DFT results

PBEsol gives CaAl2SnO6 [R3, no. 146] (remark: doubtful) a harmonic mean of the directional hole effective masses of 2.638 m_0.

r2SCAN+D3(BJ) gives CN6O [Pnma, no. 62] ((001)-plane biaxial strain: +2.25%, cell clamped out of plane) (remark: doubtful) a harmonic mean of the directional hole effective masses of 3.700 m_0.

TASK gives LaPbO2Br [I4mm] a harmonic mean of the directional hole effective masses of 2.379 m_0.

PBEsol gives RaMgSbH [P3m1, no. 156] (with the lattice vectors of RaMgAsH) a harmonic mean of the directional hole effective masses of 0.572 m_0, a Hill shear modulus of 30.52 GPa, a Hill Young's modulus EH of 78.15 GPa, an elastic tensor component C11 of 127.8 GPa and an elastic tensor component C12 of 55.06 GPa.

HSE06 predicts that CuHg2AlSe4 [I-42m, no. 121] has a harmonic mean of the directional hole effective masses of 0.217 m_0.

PBEsol gives ordered PbS0.2Te0.8 [C2/m, no. 12] (remark: doubtful) a harmonic mean of the directional hole effective masses of 0.116 m_0.

PBEsol gives ScZnPO [R-3m, no. 166] a harmonic mean of the directional hole effective masses of 0.308 m_0, a Hill shear modulus of 59.12 GPa, a Hill Young's modulus EH of 151.3 GPa, an elastic tensor component C11 of 190.6 GPa and an elastic tensor component C12 of 81.99 GPa.

r2SCAN+D3(BJ)-ATM+SOC gives CsMgAgS2 [Cmme, no. 67] (remark: doubtful) a harmonic mean of the directional hole effective masses of 0.796 m_0.

LDA gives 1T-HfS2 [P-3m1] a harmonic mean of the directional hole effective masses of 0.719 m_0.

LDA gives C12H10P2Te2 [P1, no. 1] (under an applied pressure of 2 GPa) a harmonic mean of the directional hole effective masses of 0.991 m_0.

PBEsol gives ordered Sr0.5Ca0.5TiO3 [I-42m, no. 121] (remark: doubtful) a harmonic mean of the directional hole effective masses of 1.826 m_0.

TASK predicts that rocksalt strontium monoxide ((110) biaxial strain, ε = +3%) has a harmonic mean of the directional hole effective masses of 1.096 m_0.